DFT results

EAM (force field) gives cubic Cu<sub>4</sub>Al [P2<sub>1</sub>3] ((001) biaxial strain, ε = +1%) a volume of 12.8 Å³/atom.

r2SCAN meta-GGA gives monoclinic Sc<sub>6</sub>P<sub>2</sub>S [P2<sub>1</sub>/c] a volume of 20.0 Å³/atom.

r²SCAN+rVV10 predicts that monoclinic FeTa<sub>2</sub>S<sub>6</sub> [C2/m] has a volume of 20.2 Å³/atom.

r2SCAN meta-GGA predicts that hexagonal Ba<sub>3</sub>YTc<sub>2</sub>O<sub>9</sub> [P6<sub>3</sub>/mmc] has a volume of 14.6 Å³/atom.

r2SCAN meta-GGA gives orthorhombic BaGa<sub>4</sub>O<sub>7</sub> [Pmn2<sub>1</sub>] a volume of 14.3 Å³/atom.

HSE06 hybrid DFT predicts that monoclinic HfMoSn<sub>2</sub>S<sub>8</sub> [C2/m] ((010) biaxial strain, ε = +1.5%) has a volume of 23.6 Å³/atom.

r²SCAN+rVV10 gives tetragonal SrZrSb [P4/nmm] a volume of 29.1 Å³/atom.

MACE-MPA-0 (machine-learned potential) predicts that tetragonal MoMnNi<sub>2</sub> [I4/mmm] has a volume of 12.2 Å³/atom.

DFT (PBEsol) predicts that In4SbAs3 [Pm-3m] has a volume of 23.9 Å³/atom.

r2SCAN meta-GGA gives orthorhombic SrCaSc<sub>2</sub>O<sub>5</sub> [Cmcm] a volume of 12.9 Å³/atom.

SevenNet-0 (machine-learned potential) gives La5LuAs6 [C2/m, No. 12] a volume of 28.3 Å³/atom.

PET-OMAD-S (machine-learned potential) gives rhombohedral KRhSe<sub>2</sub> [R-3m] (uniaxially strained by -2% along [0001]) a volume of 21.9 Å³/atom.

DFT (PBEsol) gives Ti4AgC3 [P63/mmc] a volume of 11.9 Å³/atom.

r²SCAN+U predicts that tetragonal Na<sub>2</sub>SrCoO<sub>4</sub> [I-4] has a volume of 13.3 Å³/atom.

HSE06 hybrid DFT gives tetragonal NiCuIn<sub>4</sub> [P4/mmm] (pressurized to 1.5 GPa) a volume of 19.9 Å³/atom.

r2SCAN meta-GGA predicts that orthorhombic LaWN<sub>3</sub> [Pmc2<sub>1</sub>] has a volume of 13.1 Å³/atom.

r2SCAN meta-GGA predicts that tetragonal BaPd<sub>2</sub>GaSb [P4/nmm] has a volume of 22.9 Å³/atom.

r2SCAN meta-GGA gives tetragonal Li<sub>2</sub>MoSiN<sub>4</sub> [I-4] a volume of 11.3 Å³/atom.

r2SCAN meta-GGA gives tetragonal DyGa<sub>6</sub> [P4/nbm] a volume of 18.8 Å³/atom.

PET-OMat-S (machine-learned potential) predicts that orthorhombic CoCuPtAl<sub>2</sub> [Pmm2] (m/n superlattice, m = 1, n = 1) has a volume of 13.4 Å³/atom.

B3LYP predicts that γ-Ag2WO4 [Fd-3m] has a volume of 15.6 Å³/atom.

r2SCAN meta-GGA predicts that tetragonal NbRu<sub>5</sub>Si<sub>4</sub> [P4/mmm] has a volume of 13.0 Å³/atom.

r2SCAN meta-GGA predicts that tetragonal LaPt<sub>2</sub>GaSi [P4/nmm] has a volume of 18.9 Å³/atom.

Stillinger-Weber (force field) predicts that triclinic HgZn<sub>2</sub>Cd<sub>2</sub>STe<sub>4</sub> [P1] (P1 configuration, 56% heteroatomic pairs) has a volume of 29.5 Å³/atom.